Crystal, Symmetry, System, Method, Remark, Result
nickel dioxide, Fd-3m, "(1 0 0) slab, nonmagnetic calculation", r²SCAN+U, -, surface ionization energy 6.87 eV
InPt6Ti, P4/mmm, -, r2SCAN, -, elastic constant (C11) 324 GPa; elastic constant (C12) 194 GPa; elastic constant (C13) 188 GPa; elastic constant (C33) 316 GPa; elastic constant (C44) 98.0 GPa; elastic constant (C66) 115 GPa
Ag2HfS3, Cmce, -, r2SCAN, -, gap slope with pressure -11.4 meV/GPa; calculated gap slope with log volume 0.87 eV; calculated least direct gap slope with log volume 0.20 eV; hydrostatic bulk modulus 76.3 GPa
BaCa2LaNi, P4/mmm, -, HSE06, doubtful: it includes the strain energy of another functional's geometry, energy of formation -0.08 eV per atom
RuSbTa, F-43m, temp. 300 K, r2SCAN, -, median free path (heat carriers) 55 nm; median speed (heat carriers) 2.5 km/s; median lifetime (heat carriers) 20 ps
Ag3AuSeTe, R3, ε_biax = +0.8% in the (0001) plane, PBEsol, -, lowest optical phonon at the zone centre (negative if imaginary) 47.24 cm⁻¹
La2MgIr4Ga3, P-4m2, -, r2SCAN, "metallic, and in good metals electrons carry most of the heat", bulk over shear modulus 3.50; longitudinal sound speed 4.05 km/s; transverse sound speed 1.84 km/s; mean sound speed 2.08 km/s; Debye temperature 231 K; minimum lattice thermal conductivity 0.60 W/(m K)
NbPt3S8, P-3m1, -, rVV10, -, density of states within about 0.4 eV of the Fermi level 0.352 states/eV per atom; shear modulus (Hill average) 22.96 GPa; Young's modulus (Hill average) 59.26 GPa; elastic constant C11 135.3 GPa; elastic constant C12 59.36 GPa; elastic constant C13 26.54 GPa
CoCr2Se3S, Cm, -, r2SCAN, -, "electrons per atom (filled shells, Co 3d) 7.5; band centre from the valence band top (filled shells, Co 3d) -2.93 eV; electrons per atom (filled shells, Cr 3d) 4.8; band centre from the valence band top (filled shells, Cr 3d) -2.50 eV; electrons per atom (filled shells, Se 4p) 4.6; band centre from the valence band top (filled shells, Se 4p) -3.40 eV"
As2BaGe2, P4_2mc, "vacancy on the Ge sublattice (VGe), 4e site at (0.16, 0.5, 0.61), most favorable growth conditions for the defect", r²SCAN+rVV10 with HSE06 band edges, -, formation energy with Fermi level at valence band top (charge +2) 1.65 eV; formation energy with Fermi level at valence band top (charge +1) 1.48 eV; formation energy with Fermi level at valence band top (charge 0) 1.32 eV; formation energy with Fermi level at valence band top (charge -2) 2.90 eV; formation energy with Fermi level at valence band top (charge -4) 4.23 eV
Rh2Te4Zn, Fd-3m, -, r²SCAN+rVV10, -, rms displacement along one axis at 298 K (Zn) 0.104 Å; rms displacement along one axis at 298 K (Rh) 0.075 Å; rms displacement along one axis at 298 K (Te) 0.081 Å
MnO6Rh2, P4_2/mnm, -, r²SCAN+U, -, shear modulus 94.3 GPa; Young's modulus 251 GPa; Poisson ratio 0.33; density 6.56 g/cm³; hydrostatic bulk modulus 245 GPa; universal anisotropy index 5.4
ordered Cd0.25Hg0.75O, Pm, ε_biax = +2% in the (010) plane, HSE06+D3(BJ), -, lowest optical phonon at the zone centre (negative if imaginary) 40.70 cm⁻¹
"amorphous antimony-phosphorus-tellurium (34 at.% Sb, 14 at.% P and 52 at.% Te)", -, -, r²SCAN with HSE06's shift, "a learned potential made the glass; this method failed a lab check: Tauc gap, between like materials", calculated Tauc gap 0.675 eV
Al4BaSe7, Pc, -, r²SCAN+rVV10, -, energy of formation -1.29 eV per atom
C8H12N12, P2_1/c, -, r²SCAN+rVV10, -, elastic constant (C11) 29.8 GPa; elastic constant (C12) 13.4 GPa; elastic constant (C13) 10.6 GPa; elastic constant (C22) 18.6 GPa; elastic constant (C23) 11.2 GPa; elastic constant (C33) 17.6 GPa
BeCdSn2Sb2As2, Fmm2, -, r2SCAN, -, mean distance from Sb to its nearest neighbour 2.451 Å
Ag5Zn4, I4/mmm, -, r2SCAN, -, reflectance (450 nm) 64 %; reflectance (550 nm) 75 %; reflectance (633 nm) 82 %; reflectance (650 nm) 84 %
La3Au4Al2, C2/m, -, r2SCAN, -, field gradient Vzz (Al) 2.10 ×10²¹ V/m²; field gradient's asymmetry (Al) 0.68; quadrupole coupling size (Al) 7.43 MHz; highest NQR line (Al) 2.07 MHz
Y2AgAuO4, P-6m2, at 600 K, r2SCAN, -, lattice thermal conductivity within one 100 nm grain (a) 3.8 W/(m K); lattice thermal conductivity within one 100 nm grain (b) 3.8 W/(m K); lattice thermal conductivity within one 100 nm grain (c) 4.6 W/(m K)
ZnGeAs2 (110) deposited on ZnGeP2 (110), -, -, HSE06, not checked against measurements, valence offset (film less substrate) 0.46 eV; conduction offset (film less substrate) -0.37 eV
CeGd3S4, C2/m, -, HSE06, -, calculated band gap 0.00 eV
BaNiO2, Cmcm, N on O's site, r²SCAN with HSE06 band edges, -, unpaired electrons (charge 0) 1; unpaired electrons (charge -1) 0.00
Ag5Ti, Cmmm, in the unit cell of MnAg5, PBEsol+DMFT, -, largest lasting moment of a d shell in the paramagnet 1.090 μB; largest instantaneous moment of a d shell 1.924 μB; mass enhancement of the quasiparticles 1.832